DFT results

- PtSbI (P42/mmc, tetragonal): r²SCAN+rVV10 magnetic moment 0.00 μB per formula unit